FeZn (P4/mmm, no. 123)
functional: DFT-PBEsol
cell volume: 24.01 Å³
number of formula units Z: 1
volume per atom: 12.01 Å³

Sr2ZnAs2 (Pmmn, no. 59)
functional: DFT-r2SCAN
volume of the unit cell: 271.4 Å³
number of formula units Z: 2

Ag10NiPdSn4 (Fmm2, no. 42)
functional: DFT-r2SCAN
conventional cell volume: 1153 Å³
number of atoms in the cell: 64

WF5 (tungsten pentafluoride) (C2/c, no. 15)
functional: r2SCAN+rVV10
volume of the unit cell (Z = 4): 316.1 Å³
volume per atom: 13.17 Å³

YCuMgS3 (Cmcm, no. 63)
functional: DFT-r2SCAN
unit cell volume (Z = 4): 434.4 Å³

MgPb3TeS2Se (P1, no. 1)
functional: PET-MAD-S 1.6 (machine-learned potential)
unit-cell volume: 443.3 Å³
number of formula units Z: 2
volume per atom: 27.70 Å³

B2 RuTa (Pm-3m, no. 221)
functional: PET-MAD-S 1.6 (machine-learned potential)
unit cell volume: 31.36 Å³
number of atoms in the cell: 2

SrTiF5 (C2/c)
functional: DFT-PBEsol
volume of the conventional unit cell (28 atoms): 456.9 Å³